Pd3HgO6 (#65); PET-OMat-S (machine-learned potential); unit cell volume (Z = 2) 242.0 Å³